r²SCAN run on tetragonal Pd₅InSe in P4/mmm finished: volume of the unit cell = 115.8 Å³, number of formula units Z = 1, volume per atom = 16.54 Å³
GGA-PBEsol run on rhombohedral PtZnF₆ in R-3 finished: unit cell volume (hexagonal axes, Z = 3) = 297.8 Å³